Task: estimate the GFN1-xTB (tight binding) result for rhombohedral Ga4BP5 [R3m].
Answer: volume of the conventional unit cell (hexagonal axes) 614.2 Å³, number of atoms in the cell 30 and volume per atom 20.47 Å³

Q: What does MACE-MPA-0 (machine-learned potential) give for tetragonal Au2PdSn [I-4m2]?
A: The unit cell volume (Z = 2) is 147.5 Å³ and the volume per atom is 18.43 Å³.

Task: estimate the PET-MAD-S 1.6 (machine-learned potential) result for V5Ag [Cmmm].
Answer: cell volume V (12 atoms) 167.5 Å³

Task: estimate the r2SCAN meta-GGA result for orthorhombic SmIrSb [Pnma].
Answer: volume of the conventional unit cell 263.2 Å³ and number of formula units Z 4

Task: estimate the r2SCAN meta-GGA result for monoclinic Na2AlNiO4 [P2/m] (remark: not the ground state).
Answer: unit-cell volume 76.18 Å³ and number of atoms in the cell 8

Q: What does HSE06 hybrid DFT give for tetragonal YAlO2S [P4mm]?
A: The unit cell volume is 72.57 Å³ and the number of atoms in the cell is 5.

Task: estimate the DFT (PBEsol) result for LaBiFe2O6 [R32].
Answer: cell volume V (hexagonal axes, Z = 3) 335.9 Å³

Task: estimate the r2SCAN meta-GGA result for orthorhombic CsMgAgS2 [Cmme].
Answer: unit-cell volume 553.1 Å³ and number of formula units Z 4

Q: What does r2SCAN meta-GGA give for Ni2TlS2 [I4/mmm]?
A: The unit cell volume is 181.9 Å³ and the number of atoms in the cell is 10.

Task: estimate the DFT (PBEsol) result for trigonal TaAl [P-3m1].
Answer: unit cell volume (4 atoms) 67.72 Å³

Task: estimate the DFT (PBEsol) result for In [Im-3m].
Answer: cell volume 51.05 Å³ and number of atoms in the cell 2

Q: What does r2SCAN meta-GGA give for rhombohedral Ag12Ga6Al [R-3]?
A: The cell volume V (hexagonal axes) is 962.7 Å³ and the number of formula units Z is 3.

Task: estimate the DFT (PBEsol) result for tetragonal Co4Si [I4/m].
Answer: unit cell volume 102.5 Å³ and number of formula units Z 2

Task: estimate the r2SCAN meta-GGA result for rhombohedral K3AuC4N4 [R3c].
Answer: volume of the unit cell (hexagonal axes) 1446 Å³ and number of formula units Z 6

Task: estimate the PET-MAD-S 1.6 (machine-learned potential) result for tetragonal CaZn4Se5 [I-4m2].
Answer: unit cell volume 497.8 Å³ and number of formula units Z 2

Task: estimate the MACE-MPA-0 (machine-learned potential) result for trigonal AlInCO [P3m1].
Answer: volume of the conventional unit cell (4 atoms) 59.35 Å³

Task: estimate the r2SCAN+U result for monoclinic NaFeMo2O8 [C2/c].
Answer: volume of the conventional unit cell (Z = 4) 709.0 Å³

Task: estimate the r2SCAN+rVV10 result for monoclinic Mn4Br5Cl5 [Cm].
Answer: unit cell volume 698.0 Å³ and number of formula units Z 2

Q: What does r2SCAN meta-GGA give for orthorhombic Be5CO5 [Pmn2_1]?
A: The volume of the unit cell (44 atoms) is 326.0 Å³.

Q: What does MACE-MPA-0 (machine-learned potential) give for orthorhombic Sn3GeO8 [Cmmm]?
A: The volume of the conventional unit cell is 283.5 Å³ and the number of formula units Z is 2.

Task: estimate the DFT (PBE) result for As2O3 [Pccn].
Answer: cell volume V (Z = 4) 344.7 Å³

Q: What does HSE06 hybrid DFT give for tetragonal Ti2Pt [I4/mmm]?
A: The unit-cell volume (6 atoms) is 94.49 Å³.

Q: What does rev-vdW-DF2 give for tetragonal GeSi5N8 [I-4]?
A: The unit cell volume is 281.5 Å³ and the number of formula units Z is 2.

Task: estimate the PET-OMat-S+D3(BJ) (machine-learned potential) result for triclinic Na5H7Se4O18 [P-1].
Answer: unit cell volume 405.0 Å³, number of atoms in the cell 34 and volume per atom 11.91 Å³

Task: estimate the rev-vdW-DF2 result for rhombohedral GeSb2S2Te2 [R3m].
Answer: unit-cell volume (hexagonal axes) 551.5 Å³, number of atoms in the cell 21 and volume per atom 26.26 Å³

Q: What does HSE06 hybrid DFT give for trigonal MnSb2O6 [P321]?
A: The cell volume is 319.1 Å³ and the number of formula units Z is 3.

Q: What does Tersoff (force field) give for orthorhombic tridymite (SiO2) [C222_1]?
A: The unit-cell volume (Z = 8) is 376.9 Å³.

Q: What does r2SCAN meta-GGA give for orthorhombic HfCu2Si2 [Cmcm]?
A: The unit cell volume (20 atoms) is 286.4 Å³.

Q: What does DFT (PBE) give for orthorhombic Pb2ZrTiO6 [Amm2]?
A: The unit cell volume is 281.2 Å³ and the number of atoms in the cell is 20.

Task: estimate the HSE06+D3 result for trigonal Bi4As2Se3 [P-3m1].
Answer: cell volume 250.5 Å³ and number of formula units Z 1

Q: What does HSE06+D3 give for 2H-WSe2?
A: The unit cell volume is 121.3 Å³ and the number of atoms in the cell is 6.

Task: estimate the r2SCAN meta-GGA result for orthorhombic Sc2Co3Si5 [Ibam].
Answer: volume of the unit cell 542.8 Å³ and number of atoms in the cell 40